Ag4Zn (space group C2/m) was studied in r²SCAN, where its CIE L* equals 96, its a* coordinate in CIELAB color space equals -3, its CIELAB b* equals 10 and its C*_ab equals 10. Within r2SCAN shifted to the HSE06 gap, Ca5N6Ti2 (space group P-1) is found to have an energy at which direct absorption first reaches 1 per micrometre of 3.28 eV, a theoretical absorption edge offset above E_g of 0.42 eV, an energy at which direct absorption first reaches 10 per micrometre of 3.53 eV, a direct-transition absorption coefficient α(589 nm) of 0.00 per μm and an ideal solar cell efficiency for a 0.5 μm thick absorber with direct absorption only of 2.3 %. Br8Ga2LiRb (space group R-3) was studied in r2SCAN+rVV10, where its volume per atom equals 29.8 A^3/atom. Within r²SCAN, AgF5Mg2 (space group Cmcm) (-2% biaxial strain in the (001) plane) is found to have a volume per atom of 12.1 A^3/atom.